C30H18N10PtS6 (P-1) by r2SCAN+rVV10 -> cell volume V (Z = 1) 760.5 Å³
ordered Cd0.6Zn0.4S0.8Se0.2 (Imm2) by PBEsol -> cell volume V (20 atoms) 375.4 Å³, volume per atom 18.77 Å³
Fe7GaN8 (iron gallium nitride) (F-43m) by r2SCAN -> cell volume V 709.1 Å³, number of formula units Z 4
Na2CuAs (sodium copper arsenide) (Cmcm) by r2SCAN+rVV10 -> cell volume V (16 atoms) 325.9 Å³
SmCdSn intermetallic (P6_3/mmc) by r2SCAN -> cell volume V 317.4 Å³, number of atoms in the cell 12
Fe2MnAl intermetallic (Immm) by r2SCAN -> cell volume V (8 atoms) 100.9 Å³, volume per atom 12.61 Å³
Ga2ScPO7 (Cm) by PET-OMat-S (machine-learned potential) -> cell volume V 268.2 Å³, number of atoms in the cell 22
tetragonal MoZnSr2O6 by r2SCAN+D3(BJ) -> cell volume V (Z = 2) 245.6 Å³
β-beryllium oxide by r2SCAN -> cell volume V 57.12 Å³, number of atoms in the cell 8, volume per atom 7.140 Å³
Ag2CdZn (P4/mmm) by r2SCAN -> cell volume V 68.36 Å³, number of formula units Z 1
ScIr3B (scandium iridium boride) (Pbam) by r2SCAN -> cell volume V (Z = 4) 271.2 Å³
LiSbS2 (R-3) by r2SCAN -> cell volume V (hexagonal axes) 1602 Å³, number of formula units Z 18, volume per atom 22.25 Å³
cupric oxide (CuO) (P4_2/mmc) by CHGNet 0.3.0 (machine-learned potential) -> cell volume V (Z = 2) 44.46 Å³
NbMoN2 (niobium molybdenum nitride) (P-6m2) by PBE -> cell volume V (Z = 1) 42.15 Å³
Au3CuIn (P3m1) by PBEsol -> cell volume V 93.71 Å³, number of formula units Z 1
YTi2CoH6 (Amm2) by MACE-MPA-0 (machine-learned potential) -> cell volume V (20 atoms) 172.0 Å³
boron monosulfide (BS) (Fmm2) by LDA -> cell volume V 211.6 Å³, number of atoms in the cell 16
LiFeVO4 (lithium iron vanadium oxide) (Imma) by r2SCAN -> cell volume V (28 atoms) 280.0 Å³
PbCsBr2Cl (P4/mmm) by AM05 -> cell volume V 196.9 Å³, number of formula units Z 1, volume per atom 39.38 Å³
TiHfCO (R3m) by SevenNet-l3i5 (machine-learned potential) -> cell volume V (hexagonal axes) 138.4 Å³, number of atoms in the cell 12, volume per atom 11.53 Å³
CaCu5-type Cu5Sr (P6/mmm) by RPBE -> cell volume V 102.9 Å³, number of atoms in the cell 6, volume per atom 17.15 Å³
Al3Ag intermetallic (P4/mmm) by r2SCAN -> cell volume V 65.00 Å³, number of formula units Z 1, volume per atom 16.25 Å³
Ti3SSe3Te2 (P3m1) by LDA -> cell volume V (Z = 1) 193.2 Å³, volume per atom 21.46 Å³
MoMnFeGa intermetallic (P-43m) by MACE-MPA-0 (machine-learned potential) -> cell volume V 209.0 Å³, number of formula units Z 4